Simulation summary

crystal & space group & case & theory & density of states within about 0.4 eV of the Fermi level [states/eV per atom] \\
\hline
ZnSr₂Ba & P4mm & neutral missing zinc atom, 32-atom cell & PBEsol & 1.099 \\